First-principles data

Sb4Ta2O11 (P-1), +3% biaxial strain in the (001) plane by r2SCAN meta-GGA (remark: doubtful: a label or description may not fit the structure that was computed) => longest distance from Sb to its first shell of neighbours 2.791 Å